AgAlSiS4 (I-4, #82), +0.5% (001) biaxial strain
functional: N12
volume: 21.6 Å³ per atom

TlFeB2O6 (R-3), on the lattice of InFeB2O6
functional: LDA+U
largest spin moment on one atom: 4.301 μB

InxGa1−xAs (x = 0.625)/InAs1−xPx (x = 0.9375) heterojunction, strained to InP (001)
functional: HSE06 + SOC
electron barrier from the first layer into the second: 0.348 eV
hole barrier from the first layer into the second: 0.425 eV
calculated first layer's gap: 0.536 eV
calculated second layer's gap: 1.309 eV

ordered CsTe0.75Se0.25 (Pbam, #55)
functional: r2SCAN+rVV10
formation energy: -1.12 eV per atom

Ba3AlAs3 (Cmce)
functional: r2SCAN+rVV10 and r2SCAN
strongest infrared line: 303 cm-1
strongest infrared line's intensity: 400 km/mol
total infrared intensity: 2209 km/mol
highest polar longitudinal frequency: 344 cm-1

CdS (R3m, #160), p-type conduction
functional: HSE06 + SOC
Seebeck coefficient at 300 K (doping 1e+18 per cm³): 566 μV/K
Seebeck coefficient at 300 K (doping 1e+19 per cm³): 370 μV/K
Seebeck coefficient at 300 K (doping 1e+20 per cm³): 191 μV/K
Seebeck coefficient at 300 K (doping 1e+21 per cm³): 62 μV/K

Sr5P2O2 (Pnma, #62)
functional: r2SCAN
density: 3.96 g/cm³
energy above competing phases: 86 meV/atom
cohesive energy: 4.34 eV/atom

Sr3Mn2MoO9 (P-3m1, #164)
functional: r2SCAN+U
remark: metallic, and in good metals electrons carry most of the heat
bulk over shear modulus: 1.84
longitudinal sound speed: 6.99 km/s
transverse sound speed: 3.93 km/s
mean sound speed: 4.37 km/s
Debye temperature: 565 K
minimum lattice thermal conductivity: 1.6 W/(m K)

YPd2Al (R-3m)
functional: PBEsol
formation energy: -0.90 eV per atom

IrBi3 (Im-3, #204)
functional: r2SCAN+rVV10
interband ε2 (0.5 eV): 8.6
interband ε2 (0.75 eV): 11
interband ε2 (1 eV): 29
interband ε2 (1.25 eV): 31
interband ε2 (1.5 eV): 35
interband ε2 (2 eV): 34

Ba2GeP2 (P2_1/c, #14), As-for-P substitution, lattice site 4e (0.24, 0.1, 0.67), growth environment where the defect forms most readily
functional: r2SCAN+rVV10 with HSE06 band edges
formation energy with Fermi level at valence band top (charge 0): 0.11 eV

B6O (R-3m)
functional: B3LYP
formation energy: -0.78 eV per atom

Na2ZrSeS2 (C2/m)
functional: r2SCAN shifted to the HSE06 gap
calculated onset above band gap: 0.39 eV
onset of direct absorption at 10 per μm: 2.99 eV
direct absorption at 589 nm: 0.00 per μm
efficiency of an ideal solar cell 0.5 μm thick by direct absorption: 5.2 %

BaGa2O4 (P21)
functional: PBEsol
hole mass (harmonic mean over directions): 1.500 m_e
shear modulus (Hill average): 33.45 GPa
Young's modulus (Hill average): 87.39 GPa
Poisson's ratio (Hill average): 0.306
longitudinal speed of sound in a polycrystal: 4.803 km/s

CaFe2F10 (Pc, #7)
functional: r2SCAN+U
field gradient Vzz (Ca): -0.65 ×10²¹ V/m²
field gradient's asymmetry (Ca): 0.27
quadrupole coupling size (Ca): 0.645 MHz
highest NQR line (Ca): 0.137 MHz

CdCo2F6 (P-31m, #162)
functional: TASK
largest spin moment on one atom: 2.794 μB

Al4CON2 (I-42m, #121)
functional: a model fitted to full electron-phonon transport (PBEsol, on bands fitted to HSE06's)
best power factor with electrons, as a mean over directions, by a model fitted to full matrix elements: 13 μW/(cm K²)

Na2MnGeO4 (Pc)
functional: r2SCAN+U
bulk modulus: 73 GPa

ZnInAlS4 (P2_1/m, #11)
functional: r2SCAN+rVV10
bulk modulus: 48 GPa

MnRu3 (Imm2, #44)
functional: r2SCAN
resistivity times mean free path along worst axis: 15.1 ×10⁻¹⁶ Ω m²

Sr3Rh2O9 (R-3c)
functional: r2SCAN
volume: 12.8 Å³ per atom

Sn5W8O22 (P6_3/m, #176), N-for-O substitution, on the 12i (0.13, 0.72, 0.0) site
functional: r2SCAN with HSE06 band edges
remark: further charges may be stable
transition level below conduction band (+3/-1): 2.03 eV

InGeNbO6 (P4_2nm, #102)
functional: HSE06
calculated band gap: 3.72 eV

TiV2CN2 (P3m1, #156)
functional: BEEF-vdW
formation energy: -0.79 eV per atom

FeIr2 (Cm, #8)
functional: r2SCAN
states at the Fermi level per eV per atom of its element (Fe 3d): 0.47
states at the Fermi level per eV per atom of its element (Ir 5d): 0.69

Lu2CoB6 (Pbam, #55)
functional: r2SCAN
plasma frequency: 2.32 eV
rms Fermi velocity: 3.19 ×10⁵ m/s
resistivity times mean free path: 31.7 ×10⁻¹⁶ Ω m²
lowest plasma frequency: 1.64 eV
highest plasma frequency: 3.26 eV
resistivity times mean free path along best axis: 16.8 ×10⁻¹⁶ Ω m²

Cu6AlGe (Pmm2)
functional: r2SCAN
electrons per atom (filled shells, Cu 3d): 9.7
band centre from the Fermi level (filled shells, Cu 3d): -3.47 eV
electrons per atom (filled shells, Al 3p): 2.9
band centre from the Fermi level (filled shells, Al 3p): -3.94 eV
electrons per atom (filled shells, Ge 4s): 1.6
band centre from the Fermi level (filled shells, Ge 4s): -9.21 eV

Ca7TeBr12 (R-3, #148)
functional: r2SCAN+rVV10
volume: 33.8 Å³ per atom

a-ZnO–In2O3 (85.1 mol% ZnO, 14.9 mol% In2O3)
functional: r2SCAN+rVV10
remark: a learned potential made the glass; this method failed its lab check; its conductivities tend to be low
Allen-Feldman thermal conductivity at 300 K: 0.784 W/(m K)
thermal diffusivity at 300 K: 0.293 mm²/s

CuBSe2 (C2/m), at 600 K
functional: r2SCAN
median free path (heat carriers): 2.7 nm
median speed (heat carriers): 1.9 km/s
median lifetime (heat carriers): 1.5 ps

In5Se8 (F-43m, #216)
functional: r2SCAN+rVV10
density: 5.77 g/cm³

CdV4O11 (Cmcm), temperature: 300
functional: Boltzmann equation in the hybrid HSE06
mean lattice thermal conductivity at 300 K by the Boltzmann equation in HSE06: 1.90 W/(m K)
lattice thermal conductivity in its worst direction at 300 K by the Boltzmann equation in HSE06: 0.80 W/(m K)
ratio of the best direction's lattice thermal conductivity to the worst's at 300 K by the Boltzmann equation in HSE06: 4.28